First-principles data

Formula  Symmetry  Theory  Result
tetragonal ZnMoTa₂  P4/mmm, No. 123  DFT (r2SCAN)  volume of the conventional unit cell 65.24 Å³; number of formula units Z 1
orthorhombic Al₃Mn₄Sc₂C₃  Cmcm, No. 63  DFT (PBE)  unit-cell volume 580.3 Å³; number of formula units Z 4; volume per atom 12.09 Å³
CdMg2ZnSeTe3  Amm2  DFT (r2SCAN)  volume of the unit cell (16 atoms) 496.0 Å³
orthorhombic ordered Zr₀.₂Ti₀.₈N  Immm, No. 71  GFN1-xTB (tight binding)  unit cell volume (20 atoms) 187.0 Å³
orthorhombic CdTiRbAs₂  Pnma, No. 62  DFT (r2SCAN)  cell volume V 530.0 Å³; number of atoms in the cell 20
rhombohedral In₄ScLuO₄  R3̄m, No. 166  DFT (r2SCAN)  cell volume V (hexagonal axes) 543.3 Å³; number of formula units Z 3
orthorhombic Sn₂InBa₆  Immm, No. 71  DFT (r2SCAN)  cell volume 1685 Å³; number of atoms in the cell 36; volume per atom 46.81 Å³
tetragonal Be₂Li₂SiS  P4mm, No. 99  DFT (LDA)  conventional cell volume 78.17 Å³; number of atoms in the cell 6; volume per atom 13.03 Å³